crystal; symmetry; functional; result
rhombohedral RbBa₃Ir₆O₁₉; R3, rhombohedral; r²SCAN; conventional cell volume (hexagonal axes, Z = 3) 1266 Å³
rhombohedral CsRb₂YI₆; R3, rhombohedral; r²SCAN; "unit cell volume (hexagonal axes, 30 atoms) 1630 Å³; volume per atom 54.33 Å³"
trigonal CaSn₂Te₃; P3̄m1, trigonal; rSCAN; "unit cell volume 197.8 Å³; number of atoms in the cell 6"
hexagonal TiCo₂; P6₃/mmc, hexagonal; r²SCAN; "unit cell volume 149.3 Å³; number of atoms in the cell 12"
monoclinic Sn₂P₂Se₆ (tin selenohypodiphosphate); P2₁/c, monoclinic; GGA-PBE; "unit-cell volume 544.8 Å³; number of atoms in the cell 20"
cubic Ru₃Mo; Pm3̄m, cubic; CHGNet 0.3.0 (machine-learned potential); "volume of the conventional unit cell 57.56 Å³; number of formula units Z 1"
PbTaO3; Pm-3m; LDA; volume of the conventional unit cell (Z = 1) 64.44 Å³
monoclinic CsCa₈Ga₉Ta₂Si₆TeO₄₂; C2, monoclinic; r2SCANh; "cell volume 1733 Å³; number of atoms in the cell 138"
cubic LiTiRhPb; F4̄3m, cubic; rSCAN; "volume of the unit cell (Z = 4) 257.6 Å³; volume per atom 16.10 Å³"
monoclinic Rb₂V₂O₃S₂; C2/m, monoclinic; r2SCAN+rVV10; "unit cell volume (18 atoms) 343.4 Å³; volume per atom 19.08 Å³"
triclinic V₂F₉; P1, triclinic; r2SCANh; "volume of the conventional unit cell 141.7 Å³; number of atoms in the cell 11"
trigonal YHBrI; P3̄m1, trigonal; SevenNet-0+D3(BJ) (machine-learned potential); "cell volume V 189.3 Å³; number of formula units Z 2"
trigonal InGaP₂; P3m1, trigonal; LDA; "unit cell volume 89.13 Å³; number of formula units Z 1"
cubic Na₆TlCl₈; Fm3̄m, cubic; r2SCAN+rVV10; "volume of the unit cell 1403 Å³; number of atoms in the cell 60"
tetragonal RbCaHF₂; P4/mmm, tetragonal; r2SCAN+rVV10; "cell volume (Z = 1) 87.20 Å³; volume per atom 17.44 Å³"
AgAlSiSe4; I-4; vdW-DF3-opt1; unit cell volume (14 atoms) 335.3 Å³
hexagonal PdGa₅; P6̄2m, hexagonal; r²SCAN; "unit cell volume 99.72 Å³; number of atoms in the cell 6"
orthorhombic NbCoAs; Pnma, orthorhombic; r²SCAN; "conventional cell volume 167.2 Å³; number of formula units Z 4"
monoclinic SnGeSiN₄; Pm, monoclinic; GGA-PBEsol; "unit-cell volume 178.2 Å³; number of formula units Z 2"
triclinic AgCuIn₂SeS₃; P1, triclinic; MACE-MPA-0 (machine-learned potential); "conventional cell volume (Z = 1) 195.2 Å³; volume per atom 24.40 Å³"
Y4ZrSi; Pbcm; r²SCAN; cell volume V (Z = 4) 682.1 Å³
rhombohedral Nb₃V₃AlSn; R3, rhombohedral; r2SCAN+rVV10; cell volume (hexagonal axes, 24 atoms) 392.4 Å³
orthorhombic SrCuOS; Pmmm, orthorhombic; GGA-PBE; "unit cell volume 73.91 Å³; number of formula units Z 1"
AlNi; C2/m; SevenNet-0 (machine-learned potential); "unit cell volume 260.0 Å³; number of atoms in the cell 20"